Simulation summary

At the r²SCAN+rVV10 level, tetragonal barium silver tin antimonide (Ba₂Ag₃SnSb₄) in No. 115 shows a unit cell volume of 284.2 Å³ and a number of formula units Z of 1. According to r²SCAN, LaNiCu2 in R3m has a volume of the unit cell (hexagonal axes, 12 atoms) of 215.2 Å³ and a volume per atom of 17.93 Å³. At the HSE level, monoclinic Sr₄SbAs₃H₄ in No. 8 shows a cell volume V of 562.7 Å³, a number of atoms in the cell of 24 and a volume per atom of 23.44 Å³. According to AM05, rhombohedral silver antimonate (AgSbO₃) in No. 167 has a cell volume V (hexagonal axes, 30 atoms) of 373.8 Å³. According to r²SCAN, Sc8Co2Sn in C2/m has a volume of the unit cell of 472.1 Å³ and a number of formula units Z of 2. At the r²SCAN level, tetragonal iron gallium nitride (FeGaN₂) in No. 122 shows a cell volume (Z = 4) of 181.1 Å³ and a volume per atom of 11.32 Å³. At the r²SCAN level, rock-salt potassium hydride shows a unit cell volume (Z = 4) of 179.3 Å³. At the rVV10 level, PtSSe in P-3m1 shows a cell volume (12 atoms) of 246.2 Å³. At the HSEsol level, orthorhombic Ti-Zr-Cr compound TiZrCr in No. 74 shows a volume of the conventional unit cell of 195.3 Å³ and a number of atoms in the cell of 12. At the GGA-PBE level, rhombohedral silver sulfide iodide (Ag₃SI) in No. 155 shows a unit-cell volume (hexagonal axes) of 371.7 Å³ and a number of formula units Z of 3. At the PET-OMat-S (machine-learned potential) level, cubic manganese cobalt germanide (Mn₂CoGe) in No. 216 shows a unit-cell volume of 188.2 Å³, a number of atoms in the cell of 16 and a volume per atom of 11.76 Å³. At the r²SCAN level, cubic Hf-Fe-Rh compound Hf₂FeRh in No. 225 shows a unit cell volume (Z = 4) of 265.1 Å³. According to GGA-PBEsol, orthorhombic lithium carbide (LiC) in No. 71 has a unit cell volume (8 atoms) of 91.07 Å³ and a volume per atom of 11.38 Å³. At the PET-OMAD-S (machine-learned potential) level, low-temperature monoclinic BaBiO3 in P21/c shows a cell volume (20 atoms) of 328.5 Å³. At the r²SCAN+rVV10 level, orthorhombic EuCdGeS₄ in No. 40 shows a volume of the conventional unit cell of 657.2 Å³, a number of formula units Z of 4 and a volume per atom of 23.47 Å³. At the SevenNet-0 (machine-learned potential) level, NaRhS2 in P-3m1 shows a unit cell volume (Z = 1) of 73.68 Å³.